Crystal, Theory, Remark, Lowest direct exciton energy (G0W0+BSE) [eV]
anti-K2NiF4-type Ca₄Bi₂O, G0W0 with the Wannier-Mott model (from r2SCAN), with the binding by the Wannier-Mott model, 2.19